First-principles data

PBEsol run on NbPtIn (No. 189) finished: unit cell volume (9 atoms) = 156.4 Å³
GFN1-xTB (tight binding) run on ordered Si0.5Ge0.5 (No. 51) finished: unit cell volume (4 atoms) = 92.39 Å³
r²SCAN run on NbZn4 (No. 166) finished: unit cell volume (hexagonal axes, 15 atoms) = 227.5 Å³
HSE06+D3(BJ) run on 1T-titanium(IV) selenide finished: unit cell volume (3 atoms) = 60.58 Å³
r²SCAN run on Ti3MnPt12 (No. 229) finished: unit cell volume (32 atoms) = 480.9 Å³
LDA run on In2Al2SbAs3 (Cm) finished: unit cell volume (16 atoms) = 419.3 Å³
CHGNet 0.3.0+D3(BJ) (machine-learned potential) run on sulfurous anhydride (No. 135) finished: unit cell volume = 330.9 Å³, number of formula units Z = 8
r²SCAN run on Nb5VN10 (No. 8) finished: unit cell volume (32 atoms) = 400.6 Å³
PBEsol run on B1 aluminium arsenide finished: unit cell volume (8 atoms) = 144.3 Å³
PET-MAD-S 1.6 (machine-learned potential) run on NbZn2Al (P4/mmm) finished: unit cell volume (4 atoms) = 59.82 Å³, volume per atom = 14.95 Å³
r²SCAN run on TiCoCu (Cmcm) finished: unit cell volume = 151.2 Å³, number of formula units Z = 4
r²SCAN run on W2Ga (Fmmm) finished: unit cell volume = 185.2 Å³, number of formula units Z = 4, volume per atom = 15.43 Å³